Simulation summary

* anti-rutile dititanium nitride, -1.5% uniaxial strain along [110]: DFT-PBEsol lowest ω_opt(Γ) (< 0 if imaginary) 78.04 cm⁻¹
* tetragonal ScTi2PtN in I4/mcm: SevenNet-0 (machine-learned potential) lowest ω_opt(Γ) (< 0 if imaginary) 39.71 cm⁻¹
* orthorhombic CuSi in Immm, at 2.5 GPa: DFT-PBEsol lowest ω_opt(Γ) (< 0 if imaginary) 95.71 cm⁻¹
* tetragonal In3GaAl2P6 in P-4m2: DFT-r2SCAN lowest ω_opt(Γ) (< 0 if imaginary) 56.61 cm⁻¹, directionally averaged lattice thermal conductivity κ_L at 300 K 34.92 W/(m·K), phonon thermal conductivity κ_ph in the plane normal to c at 300 K 40.15 W/(m·K), c-axis lattice thermal conductivity at 300 K 24.47 W/(m·K), mean phonon thermal conductivity κ_ph at 300 K, excluding phonon-isotope scattering 35.20 W/(m·K)
* orthorhombic TaPd2 in Immm: HISS lowest ω_opt(Γ) (< 0 if imaginary) 125.7 cm⁻¹
* trigonal BaInSiH in P3m1: DFT-PBEsol lowest ω_opt(Γ) (< 0 if imaginary) 100.5 cm⁻¹
* tetragonal MgNb2Rh3 in P4/mmm: PET-OMat-S (machine-learned potential) lowest ω_opt(Γ) (< 0 if imaginary) 79.45 cm⁻¹
* Rb3LaF6 in C2/m: DFT-r2SCAN lowest ω_opt(Γ) (< 0 if imaginary) -45.54 cm⁻¹, direction-averaged optical dielectric constant 1.996, directionally averaged long-wavelength refractive index 1.413
* tetragonal VIr2Zn in P4/mmm, at 2 GPa: DFT-PBEsol lowest ω_opt(Γ) (< 0 if imaginary) 90.36 cm⁻¹
* Ge4SSe2Te in P2/m: DFT-r2SCAN lowest ω_opt(Γ) (< 0 if imaginary) -144.7 cm⁻¹
* cubic SrMgIn2 in Fm-3m: optPBE-vdW lowest ω_opt(Γ) (< 0 if imaginary) 72.52 cm⁻¹
* tetragonal SrMg6Al2 in P4/mmm: DFT-PBEsol lowest ω_opt(Γ) (< 0 if imaginary) 100.6 cm⁻¹
* RbKCaO2 in I4mm: MACE-MPA-0 (machine-learned potential) lowest ω_opt(Γ) (< 0 if imaginary) -119.4 cm⁻¹
* monoclinic Cu2CdSnSeTe3 in Cm, +3% uniaxial strain along [010], other dimensions held: DFT-PBEsol lowest ω_opt(Γ) (< 0 if imaginary) 44.55 cm⁻¹
* CdSe in P3121: SOGGA lowest ω_opt(Γ) (< 0 if imaginary) 24.09 cm⁻¹
* MgInCu3Ag in R3m: DFT-HSE06 lowest ω_opt(Γ) (< 0 if imaginary) 47.59 cm⁻¹